| formula | symmetry | case | functional | coefficient of the T-linear term in the electronic heat capacity [mJ/(mol K²)] |
|---|---|---|---|---|
| trigonal CsMoTeO6(11-20) surface | #149 | film 5.4 angstroms in thickness | PBEsol+DMFT | 8.379 |